Within r2SCAN+rVV10, C₈H₁₁N₄NaO₈ in P-1, #2 is found to have a main component Vzz of the EFG tensor at Na of 0.55 ×10²¹ V/m², a ηQ(Na) of 0.86, an unsigned quadrupole coupling constant (QCC) of Na of 1.40 MHz and a highest Na NQR frequency of 0.779 MHz.
Pt2SnBi in Pmmn was studied in r2SCAN, where its main component Vzz of the EFG tensor at Sn equals 6.73 ×10²¹ V/m², its ηQ(Sn) equals 0.11, its main component Vzz of the EFG tensor at Bi equals -6.08 ×10²¹ V/m², its ηQ(Bi) equals 0.91, its unsigned quadrupole coupling constant (QCC) of Bi equals 62.1 MHz and its highest Bi NQR frequency equals 9.62 MHz.